Computed values

## AlAg (R-3m)
revPBE results
cell volume (hexagonal axes, 6 atoms): 104.0 Å³
volume per atom: 17.33 Å³

## KNaCu4S4 (P2/m)
rev-vdW-DF2 results
cell volume: 202.0 Å³
number of formula units Z: 1

## LaTe (P63/mmc)
PBEsol results
cell volume: 133.3 Å³
number of formula units Z: 2

## IrCu7 (P4/mmm)
r2SCAN+SOC results
cell volume: 94.92 Å³
number of atoms in the cell: 8

## PtSi (P63/mmc)
revTPSS results
cell volume (4 atoms): 62.51 Å³

## CaIrGaSi (R3m)
PET-OMAD-S (machine-learned potential) results
cell volume (hexagonal axes, 12 atoms): 233.1 Å³

## MgTaPd6 (P4/mmm)
BLYP results
cell volume: 131.7 Å³
number of atoms in the cell: 8
volume per atom: 16.46 Å³

## bcc Na
PBEsol results
cell volume: 72.58 Å³
number of atoms in the cell: 2

## AgCu2VTe4 (P-42m)
r2SCAN+rVV10 results
cell volume: 215.6 Å³
number of atoms in the cell: 8
volume per atom: 26.95 Å³

## UNiSn2 (P4/nmm)
BEEF-vdW results
remark: not the ground state; doubtful
cell volume (8 atoms): 179.2 Å³

## MgSiO3 (R32)
LDA results
cell volume (hexagonal axes): 254.1 Å³
number of formula units Z: 6

## CaTaB4 (P6/mmm)
r²SCAN results
cell volume: 62.16 Å³
number of formula units Z: 1

## LaCO (C2/m)
r2SCAN+rVV10 results
cell volume (Z = 4): 205.1 Å³

## Zr4FeAl3 (P1)
r²SCAN results
cell volume: 153.6 Å³
number of formula units Z: 1

## SrTeSe2 (Cmc21)
r2SCAN+rVV10 results
cell volume: 500.3 Å³
number of atoms in the cell: 16

## NiAg2 (I4/mmm)
AM05 results
cell volume: 86.71 Å³
number of formula units Z: 2

## CaYAg2Ga4 (Amm2)
r²SCAN results
cell volume (16 atoms): 313.4 Å³
volume per atom: 19.59 Å³

## Zr2InC MAX phase
PBEsol results
cell volume: 143.5 Å³
number of atoms in the cell: 8

## Ni3Zn3Ga2 (Pmmm)
PBEsol results
cell volume: 98.12 Å³
number of atoms in the cell: 8

## ordered AlP0.4As0.2Sb0.4 (R3m)
PET-OMat-S (machine-learned potential) results
cell volume (hexagonal axes, 30 atoms): 746.7 Å³

## Nb6VPt (I4/mmm)
PBEsol results
cell volume (Z = 2): 266.4 Å³
volume per atom: 16.65 Å³

## Ge2SiN4 (I-42d)
MACE-MPA-0+D3(BJ) (machine-learned potential) results
cell volume: 304.3 Å³
number of atoms in the cell: 28

## delafossite CuInO2
BEEF-vdW results
cell volume (hexagonal axes, Z = 3): 173.3 Å³

## Zr4AlC2As (P-6m2)
r²SCAN results
cell volume: 135.7 Å³
number of atoms in the cell: 8

## CdCoO2 (Pmc21)
PBEsol results
cell volume: 108.4 Å³
number of formula units Z: 2

## SrRhAg (Imma)
r²SCAN results
cell volume: 249.8 Å³
number of atoms in the cell: 12
volume per atom: 20.82 Å³

## AlNi (R-3m)
PBEsol results
cell volume (hexagonal axes): 73.23 Å³
number of formula units Z: 3
volume per atom: 12.21 Å³

## CoAu2In2 (P-3m1)
r²SCAN results
cell volume (5 atoms): 99.57 Å³

## CuSn2 (Fm-3m)
r²SCAN results
cell volume: 265.5 Å³
number of formula units Z: 4

## HfTi2VO8 (Imm2)
r²SCAN results
cell volume: 258.9 Å³
number of formula units Z: 2

## ScAsTe3 (R3m)
HSE06+D3 results
cell volume (hexagonal axes, Z = 3): 400.7 Å³

## NdLaCrGa6 (F-43m)
PBE results
cell volume: 726.2 Å³
number of formula units Z: 4